First-principles data

compound; space group; case; method; remark; result
antiperovskite Ca3SnO; Pm-3m; F-for-O substitution (F(O)), in the growth that favours it most; r2SCAN with HSE06 band edges; -; "energy of formation for net charge +1 with the electron chemical potential at the VBM 0.08 eV; energy of formation for net charge 0 with the electron chemical potential at the VBM 0.45 eV"
Cu2InGaO4; P-3m1; In on Ga's site, in the growth that favours it most; r2SCAN with HSE06 band edges; Its formation energy is below zero at every Fermi level, so either the crystal takes up this defect in bulk, or a competing phase that would limit it isn't listed; energy of formation for net charge 0 with the electron chemical potential at the VBM -0.30 eV
CuPt-ordered Ga2AsP; -; As on the P site (As(P)), in the growth that favours it most; r2SCAN with HSE06 band edges; Its formation energy is below zero at every Fermi level, so either the crystal takes up this defect in bulk, or a competing phase that would limit it isn't listed; energy of formation for net charge 0 with the electron chemical potential at the VBM -0.17 eV
Mg2OSe; Pmmn; Li-for-Mg substitution (Li(Mg)), site 2a at 0.25 0.25 0.17, in the growth that favours it most; r2SCAN with HSE06 band edges; -; "energy of formation for net charge 0 with the electron chemical potential at the VBM 1.28 eV; energy of formation for net charge -1 with the electron chemical potential at the VBM 1.33 eV"
thenardite-type silver sulphate; -; Cd-for-Ag substitution (Cd(Ag)), in the growth that favours it most; r2SCAN with HSE06 band edges; further charges may be stable; energy of formation for net charge -1 with the electron chemical potential at the VBM 5.36 eV
praseodymium oxybromide; P4/nmm; S-for-Br substitution (S(Br)), in the growth that favours it most; r2SCAN+rVV10 with HSE06 band edges; -; "energy of formation for net charge 0 with the electron chemical potential at the VBM 1.25 eV; energy of formation for net charge -1 with the electron chemical potential at the VBM 3.12 eV"
copper cadmium germanium selenide; Pmn2_1; Cd on the Cu site (Cd(Cu)), in the growth that favours it most; r2SCAN with HSE06 band edges; -; "energy of formation for net charge +1 with the electron chemical potential at the VBM -0.10 eV; energy of formation for net charge 0 with the electron chemical potential at the VBM 0.82 eV"
Ba2Zr7O16; R-3; vacant Ba site (Va(Ba)), in the growth that favours it most; r2SCAN with HSE06 band edges; -; "energy of formation for net charge +3 with the electron chemical potential at the VBM -0.11 eV; energy of formation for net charge +1 with the electron chemical potential at the VBM 1.37 eV; energy of formation for net charge 0 with the electron chemical potential at the VBM 2.75 eV; energy of formation for net charge -2 with the electron chemical potential at the VBM 5.54 eV"
Li5TaO5; C2/m; interstitial O, in the growth that favours it most; r2SCAN with HSE06 band edges; -; "energy of formation for net charge +1 with the electron chemical potential at the VBM 1.10 eV; energy of formation for net charge 0 with the electron chemical potential at the VBM 2.24 eV; energy of formation for net charge -1 with the electron chemical potential at the VBM 3.62 eV; energy of formation for net charge -2 with the electron chemical potential at the VBM 6.10 eV"
Zn2VN3; Cmc2_1; vacant vanadium site (Va(V)), in equilibrium with the phases into which the crystal would decompose; r2SCAN with HSE06 band edges; -; energy of formation for net charge -4 with the electron chemical potential at the VBM 15.07 eV
CuZn2AlS4; I-42m; N-for-S substitution (N(S)), in the growth that favours it most; r2SCAN with HSE06 band edges; further charges may be stable; "energy of formation for net charge 0 with the electron chemical potential at the VBM 2.62 eV; energy of formation for net charge -1 with the electron chemical potential at the VBM 3.44 eV"
Ca2Al2O5; Fmmm; Si on Al's site, site 8g at 0.32 0 0, in the growth that favours it most; r2SCAN with HSE06 band edges; further charges may be stable; "energy of formation for net charge +1 with the electron chemical potential at the VBM -2.67 eV; energy of formation for net charge -1 with the electron chemical potential at the VBM 4.94 eV"
HgZnS2; Cm; S on the Hg site (S(Hg)), site 2a at 0 0 0, in the growth that favours it most; r2SCAN with HSE06 band edges; further charges may be stable; "energy of formation for net charge +2 with the electron chemical potential at the VBM 0.84 eV; energy of formation for net charge +1 with the electron chemical potential at the VBM 0.93 eV; energy of formation for net charge 0 with the electron chemical potential at the VBM 1.64 eV"
AgGaSiSe4; I-4; Ga on the Si site (Ga(Si)), in the growth that favours it most; r2SCAN+rVV10 with HSE06 band edges; further charges may be stable; energy of formation for net charge -1 with the electron chemical potential at the VBM 1.16 eV
Na5Nd4Si4O16F; I-4; Al on Si's site, in the growth that favours it most; r2SCAN with HSE06 band edges; -; "energy of formation for net charge 0 with the electron chemical potential at the VBM 1.90 eV; energy of formation for net charge -1 with the electron chemical potential at the VBM 3.23 eV"
MgZn2S3; Imm2; Zn self-interstitial (Zn(i)), in the growth that favours it most; r2SCAN with HSE06 band edges; -; "energy of formation for net charge +2 with the electron chemical potential at the VBM -1.98 eV; energy of formation for net charge 0 with the electron chemical potential at the VBM 3.81 eV; energy of formation for net charge -1 with the electron chemical potential at the VBM 7.78 eV; energy of formation for net charge -2 with the electron chemical potential at the VBM 12.09 eV; energy of formation for net charge -3 with the electron chemical potential at the VBM 15.82 eV"
Ba(AsF6)2; P1; Ge on As's site, site 1a at 0.9 0.67 0.74, in the growth that favours it most; r2SCAN+rVV10 with HSE06 band edges; further charges may be stable; "energy of formation for net charge +1 with the electron chemical potential at the VBM 1.34 eV; energy of formation for net charge 0 with the electron chemical potential at the VBM 1.95 eV; energy of formation for net charge -1 with the electron chemical potential at the VBM 4.52 eV"
K2Ag4S3; C2/m; vacant K site (Va(K)), site 4i at 0.17 0 0.34, in the growth that favours it most; r2SCAN with HSE06 band edges; -; "energy of formation for net charge 0 with the electron chemical potential at the VBM 1.00 eV; energy of formation for net charge -1 with the electron chemical potential at the VBM 1.03 eV"
La2MoO6; I41/acd; interstitial H, in the growth that favours it most; r2SCAN with HSE06 band edges; -; "energy of formation for net charge +1 with the electron chemical potential at the VBM -1.50 eV; energy of formation for net charge 0 with the electron chemical potential at the VBM 1.49 eV; energy of formation for net charge -1 with the electron chemical potential at the VBM 5.20 eV"
YZnAsO; P4/nmm; Y on the Zn site (Y(Zn)), in the growth that favours it most; r2SCAN with HSE06 band edges; -; "energy of formation for net charge +1 with the electron chemical potential at the VBM 1.71 eV; energy of formation for net charge 0 with the electron chemical potential at the VBM 3.04 eV; energy of formation for net charge -1 with the electron chemical potential at the VBM 4.07 eV; energy of formation for net charge -2 with the electron chemical potential at the VBM 5.67 eV; energy of formation for net charge -3 with the electron chemical potential at the VBM 7.33 eV"
AgScP2Se6; P-31c; Ag vacancy, in the growth that favours it most; r2SCAN+rVV10 with HSE06 band edges; From another starting structure this defect rearranged the whole cell, so a lower form exists, its energies are upper limits, and its levels may be wrong; "energy of formation for net charge 0 with the electron chemical potential at the VBM 0.41 eV; energy of formation for net charge -1 with the electron chemical potential at the VBM 0.54 eV"
Li5TlO4; P4_2/nmc; Li self-interstitial (Li(i)), in the growth that favours it most; r2SCAN with HSE06 band edges; further charges may be stable; energy of formation for net charge +1 with the electron chemical potential at the VBM -1.72 eV
LaCuTeS; P2_1/c; vacant Te site (Va(Te)), in the growth that favours it most; r2SCAN with HSE06 band edges; further charges may be stable; "energy of formation for net charge +2 with the electron chemical potential at the VBM 1.27 eV; energy of formation for net charge +1 with the electron chemical potential at the VBM 2.15 eV; energy of formation for net charge 0 with the electron chemical potential at the VBM 2.81 eV"
AgMg2AlSe4; I-42m; H interstitial (H(i)), in the growth that favours it most; r2SCAN+rVV10 with HSE06 band edges; further charges may be stable; "energy of formation for net charge +1 with the electron chemical potential at the VBM 0.31 eV; energy of formation for net charge -1 with the electron chemical potential at the VBM 3.62 eV"
Mg2Al2S5; P-3m1; Mg on the Al site (Mg(Al)), in the growth that favours it most; r2SCAN+rVV10 with HSE06 band edges; further charges may be stable; "energy of formation for net charge +1 with the electron chemical potential at the VBM 1.10 eV; energy of formation for net charge 0 with the electron chemical potential at the VBM 0.37 eV; energy of formation for net charge -1 with the electron chemical potential at the VBM 1.11 eV"
Cu2HgSnSe3S; Cm; vacant Cu site (Va(Cu)), in the growth that favours it most; r2SCAN with HSE06 band edges; -; "energy of formation for net charge 0 with the electron chemical potential at the VBM 0.66 eV; energy of formation for net charge -1 with the electron chemical potential at the VBM 0.73 eV"
Ba4Ti3O10; Fmm2; vacant Ti site (Va(Ti)), site 8c at 0 0.14 0.49, in the growth that favours it most; r2SCAN with HSE06 band edges; further charges may be stable; "energy of formation for net charge +2 with the electron chemical potential at the VBM 2.57 eV; energy of formation for net charge +1 with the electron chemical potential at the VBM 3.59 eV; energy of formation for net charge 0 with the electron chemical potential at the VBM 4.43 eV; energy of formation for net charge -1 with the electron chemical potential at the VBM 6.18 eV; energy of formation for net charge -2 with the electron chemical potential at the VBM 7.08 eV; energy of formation for net charge -3 with the electron chemical potential at the VBM 8.19 eV"
Tl2SiS3; P-1; vacant Tl site (Va(Tl)), site 2i at 0.31 0.26 0.61, in the growth that favours it most; r2SCAN+rVV10 with HSE06 band edges; further charges may be stable; "energy of formation for net charge 0 with the electron chemical potential at the VBM 1.18 eV; energy of formation for net charge -1 with the electron chemical potential at the VBM 1.48 eV"
Sb2AsS2; C2/m; Se on S's site, site 4i at 0.2 0 0.74, in the growth that favours it most; r2SCAN+rVV10 with HSE06 band edges; -; energy of formation for net charge 0 with the electron chemical potential at the VBM 0.00 eV
Al4SnO7; Pmn2_1; In-for-Sn substitution (In(Sn)), in the growth that favours it most; r2SCAN with HSE06 band edges; -; "energy of formation for net charge +1 with the electron chemical potential at the VBM 0.12 eV; energy of formation for net charge 0 with the electron chemical potential at the VBM 1.14 eV; energy of formation for net charge -1 with the electron chemical potential at the VBM 3.51 eV"
CdZnSe2; Cm; In-for-Cd substitution (In(Cd)), site 2a at 0 0 0, in the growth that favours it most; r2SCAN+rVV10 with HSE06 band edges; -; "energy of formation for net charge +1 with the electron chemical potential at the VBM -1.15 eV; energy of formation for net charge 0 with the electron chemical potential at the VBM 0.68 eV; energy of formation for net charge -1 with the electron chemical potential at the VBM 3.30 eV"
calcium indate; Fd-3m; Ca on the In site (Ca(In)), in the growth that favours it most; r2SCAN with HSE06 band edges; further charges may be stable; "energy of formation for net charge +1 with the electron chemical potential at the VBM 2.86 eV; energy of formation for net charge 0 with the electron chemical potential at the VBM 1.94 eV; energy of formation for net charge -1 with the electron chemical potential at the VBM 2.88 eV"